MgHgZn2Se4 (I-42m), Mg vacancy by r2SCAN+rVV10 with HSE06 band edges (remark: further charges may be stable) => transition level above valence band (+2/0) 0.30 eV, transition level below conduction band (+2/0) 1.68 eV, transition level above valence band (0/-1) 0.80 eV, transition level below conduction band (0/-1) 1.17 eV, transition level above valence band (-1/-2) 0.84 eV, transition level below conduction band (-1/-2) 1.14 eV
Li₆Ho(BO₃)₃ (P2₁/c), O vacancy, at (0.41, 0.55, 0.32) on a 4e lattice site by DD-RSH-CAM (remark: 4f levels left out) => transition level above valence band (+2/+1) 4.93 eV, transition level below conduction band (+2/+1) 4.19 eV, transition level above valence band (+1/0) 5.26 eV, transition level below conduction band (+1/0) 3.86 eV, transition level above valence band (0/-1) 8.04 eV, transition level below conduction band (0/-1) 1.08 eV
AgCuCdGeSe₄ (I4̄), Cd vacancy by r2SCAN+rVV10 with HSE06 band edges (remark: further charges may be stable) => transition level above valence band (0/-1) 0.05 eV, transition level below conduction band (0/-1) 0.76 eV, transition level above valence band (-1/-2) 0.20 eV, transition level below conduction band (-1/-2) 0.61 eV
BaAgTeF (P4/nmm), F vacancy by HSE06 => transition level above valence band (+1/0) 1.57 eV, transition level below conduction band (+1/0) 0.95 eV
Sc₆TeO₁₂ (R3̄), Sc vacancy by r2SCAN with HSE06 band edges (remark: further charges may be stable) => transition level above valence band (+3/+2) 0.88 eV, transition level below conduction band (+3/+2) 4.52 eV, transition level above valence band (+2/+1) 1.20 eV, transition level below conduction band (+2/+1) 4.20 eV, transition level above valence band (+1/0) 1.56 eV, transition level below conduction band (+1/0) 3.84 eV
AgIn5Se8 (P-42m), In on Se's site, site 4n at 0.28 0.28 0.88 by r2SCAN+rVV10 with HSE06 band edges => transition level above valence band (+1/0) 1.15 eV, transition level below conduction band (+1/0) 0.03 eV
silver sesquioxide (Fdd2), Ag self-interstitial by HSE06 => transition level above valence band (+2/+1) 1.06 eV, transition level below conduction band (+2/+1) 0.69 eV
struvite (NH₄MgPO₄·6H₂O), O vacancy by HSE06 (remark: further charges may be stable) => transition level above valence band (+2/0) 2.53 eV, transition level below conduction band (+2/0) 4.19 eV